Calculations on MgZrZn17 (R3m) with r2SCAN yield a cell volume V (hexagonal axes, Z = 3) of 853.3 Å³.

With r2SCAN, we obtain for Li2Cu5S5 (P3m1) a unit cell volume (Z = 1) of 187.6 Å³ and a volume per atom of 15.63 Å³.

Calculations on Ni2ZrSc (Cmmm, orthorhombic) with PET-OMat-S (machine-learned potential) yield a cell volume V (8 atoms) of 129.5 Å³.

Calculations on Rb2K4O3 (C2/m) with r2SCAN yield a conventional cell volume of 825.1 Å³, a number of atoms in the cell of 36 and a volume per atom of 22.92 Å³.

With rMS-RPBEl, we obtain for Pb5Te3SSe (Cm, monoclinic) a cell volume of 649.1 Å³ and a number of atoms in the cell of 20.

Calculations on Ge8H24N6NiO4 (P-1, triclinic) with rVV10 yield a volume of the unit cell of 525.4 Å³ and a number of atoms in the cell of 43.

With r2SCAN+U, we obtain for RaMn2O9P2 (C2, monoclinic) a unit-cell volume of 385.0 Å³ and a number of formula units Z of 2.

Calculations on Co4Ca4BCSi2 (C2/m, monoclinic) with HSE06 yield a unit cell volume of 412.0 Å³ and a number of formula units Z of 2.

Calculations on Be2ZnHgS4 (Pm) with PBEsol yield a unit cell volume of 141.7 Å³ and a number of formula units Z of 1.

With MACE-MPA-0 (machine-learned potential), we obtain for AlScLa2O6 (P4/mmm, tetragonal) a unit cell volume of 122.9 Å³, a number of atoms in the cell of 10 and a volume per atom of 12.29 Å³.

Calculations on N2H8CrCl6 (Fm-3m, cubic) with r2SCAN+U+rVV10 yield a volume of the unit cell (68 atoms) of 901.7 Å³ and a volume per atom of 13.26 Å³.

Calculations on Sn2In3Au4Sb (P3m1, trigonal) with r2SCAN yield a cell volume (10 atoms) of 238.6 Å³.

With r2SCAN, we obtain for SnInTi4C2 (P-6m2, hexagonal) a cell volume V (8 atoms) of 119.6 Å³.

Calculations on PtNi (P2/m, monoclinic) with MACE-MPA-0 (machine-learned potential) yield a volume of the unit cell of 161.9 Å³, a number of atoms in the cell of 12 and a volume per atom of 13.49 Å³.

Calculations on AgCu3RbFr3 (Fmmm, orthorhombic) with r2SCAN yield a unit cell volume of 2628 Å³, a number of atoms in the cell of 64 and a volume per atom of 41.06 Å³.

With r2SCAN, we obtain for Al3TlTe5 (P2_13, cubic) a unit cell volume of 1171 Å³, a number of formula units Z of 4 and a volume per atom of 32.53 Å³.

With PET-OMat-S (machine-learned potential), we obtain for MgGa6Al (P4/mmm) a unit cell volume (8 atoms) of 148.3 Å³ and a volume per atom of 18.53 Å³.

With PBE, we obtain for SnGeSi2O8 (Pmmm, orthorhombic) a cell volume V of 116.4 Å³, a number of formula units Z of 1 and a volume per atom of 9.697 Å³.

Calculations on RuMoTh4C4 (Cmmm, orthorhombic) with r2SCAN yield a conventional cell volume of 373.0 Å³, a number of atoms in the cell of 20 and a volume per atom of 18.65 Å³.

With PBEsol, we obtain for Cd4Pb4S7Se (Cm, monoclinic) a cell volume V of 905.4 Å³ and a number of formula units Z of 2.

Calculations on Sc3As2Se (Immm, orthorhombic) with PBEsol yield a conventional cell volume (12 atoms) of 237.0 Å³.

With r2SCAN, we obtain for Fe5CuAl6 (Cmmm) a unit cell volume of 306.0 Å³, a number of formula units Z of 2 and a volume per atom of 12.75 Å³.

With PBEsol, we obtain for Ni2MoSi3 (R3m, rhombohedral) a volume of the unit cell (hexagonal axes) of 243.5 Å³, a number of atoms in the cell of 18 and a volume per atom of 13.53 Å³.

Calculations on hexagonal La2O3 (P-3m1) with LAK yield a unit cell volume (5 atoms) of 84.90 Å³.

Calculations on Ta2BaNaO6 (P4/mmm, tetragonal) with r2SCAN yield a conventional cell volume (Z = 1) of 130.3 Å³.

With PBEsol, we obtain for half-Heusler BiPdLa a conventional cell volume (12 atoms) of 320.5 Å³ and a volume per atom of 26.71 Å³.

With r2SCAN+U, we obtain for Fe3Li3Te2O12 (P1, triclinic) a unit cell volume (20 atoms) of 212.4 Å³ and a volume per atom of 10.62 Å³.

Calculations on Zn4Cd2Se4STe (P1, triclinic) with r2SCAN yield a volume of the conventional unit cell (12 atoms) of 300.1 Å³ and a volume per atom of 25.01 Å³.

Calculations on PdIn7Au4 (P-43m, cubic) with AM05 yield a unit cell volume (Z = 1) of 269.4 Å³.

Calculations on Ge2Te2S (Cmc2_1, orthorhombic) with r2SCAN+rVV10 yield a cell volume (Z = 4) of 512.0 Å³.

With PBEsol, we obtain for PtTiSi (Pnma, orthorhombic) a volume of the conventional unit cell of 174.5 Å³, a number of formula units Z of 4 and a volume per atom of 14.54 Å³.

With r2SCAN+rVV10, we obtain for CaGeTe2 (Pm) a unit cell volume (4 atoms) of 122.1 Å³.